With r2SCAN+rVV10, we obtain for InSeF [C2/m] a hole density-of-states effective mass of 1.7 m_e, an effective valence band density of states (300 K) of 5.4e+19 per cm³ and an energy separation between the two highest valence bands of 0.50 eV.
With r2SCAN+U+rVV10, we obtain for Co2ClF3 [C2/m] a hole density-of-states effective mass of 7.5 m_e, an effective valence band density of states (300 K) of 5.2e+20 per cm³ and a VB1–VB2 splitting in the spin channel of the VBM of 0.17 eV.